First-principles data

[DFT-PBEsol] Sc₄H₁₁F (space group Cm), point defect V_Sc (q = 0) (next to 11 H), 32 atoms per supercell, pure elements as reference: defect formation energy = 5.07 eV
[DFT-r2SCAN] zirconium monoarsenide (space group R3m): plasma frequency = 1.74 eV, rms Fermi velocity = 3.18 ×10⁵ m/s, resistivity times mean free path = 53.6 ×10⁻¹⁶ Ω m², lowest plasma frequency = 1.39 eV, highest plasma frequency = 1.89 eV, resistivity times mean free path along best axis = 45.2 ×10⁻¹⁶ Ω m²
[DFT-PBEsol] Al₆Si₅ (space group R3̄c), uniaxially strained by +1% along [0001]: calculated band gap = 0.45 eV
[DFT-r2SCAN] olivine-type NaSmGeO₄: highest phonon frequency = 846 cm-1, highest longitudinal phonon frequency at gamma = 846 cm-1, mean phonon frequency = 337 cm-1, Debye temperature of the mean phonon frequency = 647 K, widest phonon gap = 110 cm-1, zero point energy = 62.7 meV/atom
[r²SCAN+rVV10] C₁₀H₂₂Cl₆Ga₂Se₂ (space group P1̄): mean Bader charge (Ga) = 1.52 e, mean Bader charge (C) = -0.06 e, mean Bader charge (H) = 0.04 e, mean Bader charge (Se) = 0.19 e, mean Bader charge (Cl) = -0.61 e
[DFT-r2SCAN] Ti₅NbIn₆ (space group Immm): states at the Fermi level per eV per atom of its element (Ti 3d) = 0.93, states at the Fermi level per eV per atom of its element (Nb 4d) = 0.54, states at the Fermi level per eV per atom of its element (In 5s) = 0.009, states at the Fermi level per eV per atom of its element (In 5p) = 0.13
[DFT-r2SCAN] K₂Zn₃ScF₁₂ (space group R3̄m): absorption of a small sphere in water (400 to 700 nm) = 3.7 μm²/μm³, absorption of a small sphere in water (700 to 1350 nm) = 6.5 μm²/μm³
[DFT-r2SCAN] LiAsSe₂ (space group Cc) (remark: signs depend on the cell's orientation): Pockels coefficient (r11) = -3.85 pm/V, Pockels coefficient (r62) = 1.55 pm/V, Pockels coefficient (r21) = 0.98 pm/V, Pockels coefficient (r42) = 0.56 pm/V
[DFT-r2SCAN] Na₃AgS₂ (space group Ibam): static permittivity = 6.4
[DFT-HSE06] Mg₂CdZnO₄ (space group R3̄m), P = 10 GPa: calculated band gap = 3.71 eV
[r²SCAN with spin–orbit coupling] MnPd₈Au₂ (space group C2/m): magnetic hardness parameter = 1.20, bound on the energy product = 38 kJ/m³, spin magnetisation = 0.44 T
[DFT-r2SCAN] ZnSc₃N₂ (space group P6₃/mmc): bulk modulus = 125 GPa
[DFT-PBEsol] Al₂Ge₂O₇ (space group C2/m): lowest optical phonon at the zone centre (negative if imaginary) = -86.61 cm⁻¹, mean electronic relative permittivity = 3.413, long-wavelength refractive index (mean over directions) = 1.847
[r²SCAN+U] Li₃V₂(HPO₄)₂(PO₄)₂ (space group P1): energy above hull = 21 meV/atom, density = 3.04 g/cm³
[SevenNet-0 (machine-learned potential)] Sn2GeSi5 (space group Cmm2): shear modulus (Hill average) = 26.63 GPa, Young's modulus (Hill average) = 69.86 GPa, Poisson's ratio (Hill average) = 0.311, Vickers hardness (empirical estimate) = 4.021 GPa, longitudinal speed of sound in a polycrystal = 4.985 km/s, transverse speed of sound in a polycrystal = 2.608 km/s
[scattering in proportion to the density of states in r²SCAN with spin-orbit coupling] Bi₃Mo₂SbO₁₂ (space group P1), temperature: 900, doping: 19: Seebeck coefficient with 10¹⁹ electrons per cm³ at 900 K, with scattering in proportion to the density of states = -473 μV/K, Seebeck coefficient with 10¹⁹ holes per cm³ at 900 K, with scattering in proportion to the density of states = 525 μV/K